DFT results

According to r²SCAN, ZrRh6Al5 [Cmmm, No. 65] has a permittivity at 633 nm (ε1) of 3.5 and a permittivity at 633 nm (ε2) of 17.

According to r2SCAN+rVV10, Tl2SnCl2F2 [I4/mmm] has a quadrupole coupling size (Cl) of 7.37 MHz, a highest NQR line (Cl) of 3.69 MHz, a field gradient Vzz (F) of 5.29 ×10²¹ V/m² and a field gradient's asymmetry (F) of 0.09.

At the r2SCAN+rVV10 with HSE06 band edges level, a tetragonal PbF4(001)/trigonal BaZnO2(01-12) stack shows a valence offset (film less substrate) of -2.95 eV and a conduction offset (film less substrate) of -3.17 eV.

At the r2SCAN with HSE06 band edges level, Mg on La's site in orthorhombic LaYO3 [Pnma] (in the growth that favours it most) (remark: further charges may be stable) shows a formation energy with Fermi level at valence band top (charge +1) of 1.37 eV and a formation energy with Fermi level at valence band top (charge -1) of 3.27 eV.

According to r²SCAN, Nb13Au3 [Amm2] has an electrons per atom (filled shells, Nb 4d) of 4.3, a band centre from the Fermi level (filled shells, Nb 4d) of -1.91 eV, an electrons per atom (filled shells, Au 5d) of 9.5 and a band centre from the Fermi level (filled shells, Au 5d) of -5.42 eV.

According to r2SCAN+rVV10, a rhombohedral Bi4Se3(0001)/hexagonal CrSb(0001) stack has a work of separation of 1.62 J/m², a shortest distance across of 2.61 Å and a contact potential of 1.18 eV.

At the r2SCAN with HSE06 band edges level, an O interstitial in BaAs2O6 [C2/c, No. 15] shows a unpaired electrons (charge +2) of 0.00, a unpaired electrons (charge +1) of 1, a unpaired electrons (charge 0) of 0.00, a unpaired electrons (charge -1) of 1 and a unpaired electrons (charge -2) of 0.00.

According to r2SCAN+SOC, holes in AgCuAl2Se4 [I-42m, No. 121] (remark: The undoped crystal's own electrons and holes change the coefficient by 10 μV/K or more up to 10¹⁸ per cm³ at 900 K, and the second set's often at heavier doping and lower temperature too. Those values hang on the gap, and on giving electrons and holes the same relaxation time. r2SCAN usually makes a gap too narrow. HSE06 gives these bands a gap of 1.68 eV) has a highest power factor over relaxation time (with a coefficient of at least 100 microvolt per K, 300 K) of 10 ×10¹⁰ W/(m K² s).

According to HSE06, ordered SnTe0.8S0.2 [I4/mmm, No. 139] has a calculated band gap of 0.0 eV.

According to MACE-MPA-0 (machine-learned potential), ordered Ge0.375Si0.625 [R3m, No. 160] has a lowest optical phonon at the zone centre (negative if imaginary) of 68.05 cm⁻¹.

According to r²SCAN, Cs2RbSrSiS4I [P21/c, No. 14] has a magnetic moment of 0.0 μB per atom.

According to r2SCAN+rVV10, 2H-MoSe2 (temperature: 600 K) has a lattice thermal conductivity of 17 W/(m K), an isotopically pure lattice thermal conductivity of 17 W/(m K), a lattice thermal conductivity in 100 nm grains of 9.5 W/(m K), a lattice thermal diffusivity of 8.5 mm²/s, an isochoric heat capacity of 1.96 MJ/(m³ K) and a heat capacity weighted anharmonic linewidth percent of frequency of 0.67.

At the HSE06 level, NaSbSeTe [R3m] shows a calculated smallest direct gap of 1.716 eV.

At the r²SCAN level, HfCu3Si2 [C2/m, No. 12] shows a resistivity times mean free path along worst axis of 23.1 ×10⁻¹⁶ Ω m².

According to HSE06, C13H10Ag3As2NO5 [P-1, No. 2] has a calculated least direct gap of 3.53 eV and a calculated band gap with spin-orbit coupling of 3.51 eV.

According to r²SCAN, IrSnAs [P21/c, No. 14] has a wavelength (dip in reflectance) of 580 nm and a reflectance (dip in reflectance) of 37 %.

According to r2SCAN+rVV10, LiYTeSe [R3m, No. 160] has a density of 4.91 g/cm³, an energy above competing phases of 16 meV/atom and a cohesive energy of 4.52 eV/atom.

According to MS-B86bl, the (101) surface of Zr4AuAg [P4/mmm] (12.5 Å film) (remark: doubtful: it includes the strain energy of another functional's geometry) has a surface energy of 1.8 J/m².

According to r²SCAN, TiCuSi [Pnma, No. 62] has an energy of the cheapest swap of two unlike atoms of 1.49 eV.

At the r2SCAN+rVV10 level, OsOCl4 [I4/m, No. 87] shows a nearest neighbours (Os–O) of 1.83 Å and a nearest neighbours (Os–Cl) of 2.29 Å.

According to r²SCAN, Nd(S2O7)(HSO4) [P21/c, No. 14] has a volume of 14 Å³ per atom.

At the r²SCAN level, U4Os7Si6 [Im-3m, No. 229] shows a volume of 17 Å³ per atom.

At the r²SCAN level, W3PdB3 [Cmcm, No. 63] shows an elastic constant (C11) of 522 GPa, an elastic constant (C12) of 272 GPa, an elastic constant (C13) of 232 GPa, an elastic constant (C22) of 472 GPa, an elastic constant (C23) of 217 GPa and an elastic constant (C33) of 477 GPa.

According to r²SCAN, KZn4Sb3O12 [R3, No. 146] has an energy above hull of 0.0 meV/atom, a cohesive energy of 4.10 eV/atom, a density of 5.69 g/cm³ and a formation energy with spin-orbit coupling of -1.674 eV/atom.